DFT results

- PTiW (P-62m, hexagonal): DFT (r2SCAN) volume 14.3 Å³/atom
- As4B3Ga (R3m, rhombohedral), at 10 GPa: DFT (r2SCAN) volume 14.6 Å³/atom
- Ba2Ga6PtRu (R-3m, rhombohedral): DFT (r2SCAN) volume 22.3 Å³/atom
- BiBr6LiMn (P-31c, trigonal): r2SCAN+U+rVV10 volume 28.5 Å³/atom